First-principles data

hafnium diphosphide (space group I4/mcm) was studied in r²SCAN, where its nearest neighbours (P–P) equals 2.17 Å and its nearest neighbours (Hf–P) equals 2.72 Å.

Within r2SCAN+rVV10, BaPbHgO₂Br₂ (space group Cm) is found to have a nearest neighbours (Hg–O) of 2.02 Å, a nearest neighbours (Pb–O) of 2.29 Å, a nearest neighbours (Ba–O) of 2.61 Å and a nearest neighbours (Hg–Br) of 3.24 Å.

Within r2SCAN+U+rVV10, the manganese molybdenum oxide MnMo₂O₈ (space group P1̄) is found to have a nearest neighbours (Mo–O) of 1.67 Å and a nearest neighbours (Mn–O) of 1.88 Å.

Within r²SCAN, Sc₃Ni₂Ir intermetallic (space group P4/mmm) is found to have a nearest neighbours (Sc–Ni) of 2.73 Å and a nearest neighbours (Sc–Ir) of 2.77 Å.

the potassium actinium plutonium oxide K₂AcPuO₆ (space group P2₁/c) was studied in r2SCAN+U, where its nearest neighbours (Pu–O) equals 2.01 Å, its nearest neighbours (Ac–O) equals 2.46 Å and its nearest neighbours (K–O) equals 2.79 Å.

the strontium thorium bromide SrThBr₆ (space group C2/m) was studied in r2SCAN+rVV10, where its nearest neighbours (Th–Br) equals 2.82 Å and its nearest neighbours (Sr–Br) equals 3.02 Å.

Within r²SCAN, Ba₈Ga₇ intermetallic (space group P2₁3) is found to have a nearest neighbours (Ga–Ga) of 2.62 Å and a nearest neighbours (Ba–Ga) of 3.40 Å.

Within r²SCAN, tetragonal Ni₁₂P₅ is found to have a nearest neighbours (Ni–P) of 2.20 Å.

SmBS3 (space group Pna21) was studied in r²SCAN, where its nearest neighbours (B–S) equals 1.80 Å and its nearest neighbours (Sm–S) equals 2.86 Å.

Within r2SCAN+rVV10, the barium tin telluride Ba₃SnTe₄ (space group P4/mmm) is found to have a nearest neighbours (Sn–Te) of 3.30 Å and a nearest neighbours (Ba–Te) of 3.37 Å.

Within r2SCAN+rVV10, C₁₂H₁₇Cl₂N₂O₃Re (space group P1) is found to have a nearest neighbours (N–H) of 1.02 Å, a nearest neighbours (H–C) of 1.08 Å, a nearest neighbours (C–O) of 1.21 Å, a nearest neighbours (N–C) of 1.35 Å, a nearest neighbours (Re–O) of 1.68 Å and a nearest neighbours (H–Cl) of 2.18 Å.

YTi₂Fe₉ intermetallic (space group R3̄m) was studied in r²SCAN, where its nearest neighbours (Fe–Fe) equals 2.40 Å, its nearest neighbours (Ti–Fe) equals 2.81 Å and its nearest neighbours (Y–Fe) equals 2.85 Å.

Within r²SCAN, the rubidium magnesium aluminum sulfide RbMgAlS₃ (space group Cmcm) is found to have a nearest neighbours (Al–S) of 2.20 Å, a nearest neighbours (Mg–S) of 2.60 Å and a nearest neighbours (Rb–S) of 3.37 Å.

Within r2SCAN+rVV10, Fr4CrTe4 (space group I-42m) is found to have a nearest neighbours (Cr–Te) of 2.56 Å and a nearest neighbours (Fr–Te) of 3.90 Å.

Within r2SCAN+rVV10, C17H12F12N12 (space group I-4) is found to have a nearest neighbours (C–H) of 1.07 Å, a nearest neighbours (N–N) of 1.30 Å, a nearest neighbours (C–N) of 1.34 Å, a nearest neighbours (C–F) of 1.35 Å and a nearest neighbours (C–C) of 1.37 Å.

Within r²SCAN, IrAs₃O₉ (space group P1̄) is found to have a nearest neighbours (As–O) of 1.66 Å and a nearest neighbours (Ir–O) of 2.03 Å.

BaBOF₃ (space group P2₁/c) was studied in r²SCAN, where its nearest neighbours (B–O) equals 1.42 Å, its nearest neighbours (B–F) equals 1.44 Å and its nearest neighbours (Ba–F) equals 2.66 Å.

the thallium lead lanthanum selenide TlPb₂LaSe₄ (space group P2/m) was studied in r2SCAN+rVV10, where its nearest neighbours (La–Se) equals 3.00 Å, its nearest neighbours (Pb–Se) equals 3.02 Å and its nearest neighbours (Tl–Se) equals 3.14 Å.

Sr3Zn4 (space group Immm) was studied in r²SCAN, where its nearest neighbours (Zn–Zn) equals 2.53 Å and its nearest neighbours (Sr–Zn) equals 3.25 Å.

BaScIO₆ (space group P312) was studied in r²SCAN, where its nearest neighbours (I–O) equals 1.89 Å, its nearest neighbours (Sc–O) equals 2.11 Å and its nearest neighbours (Ba–O) equals 2.71 Å.

Within r²SCAN, Y6Cu2Au (space group Immm) is found to have a nearest neighbours (Cu–Cu) of 2.36 Å, a nearest neighbours (Y–Cu) of 2.78 Å and a nearest neighbours (Y–Au) of 3.03 Å.

Within r2SCAN+rVV10, the thallium plutonium selenide TlPuSe₄ (space group P4/nbm) is found to have a nearest neighbours (Se–Se) of 2.40 Å, a nearest neighbours (Pu–Se) of 3.00 Å and a nearest neighbours (Tl–Se) of 3.41 Å.

the thallium neptunium fluoride Tl₄NpF₁₀ (space group C2/m) was studied in r²SCAN, where its nearest neighbours (Np–F) equals 2.20 Å and its nearest neighbours (Tl–F) equals 2.40 Å.

Within r²SCAN, YCuGe (space group P63/mmc) is found to have a nearest neighbours (Cu–Ge) of 2.41 Å and a nearest neighbours (Y–Cu) of 3.07 Å.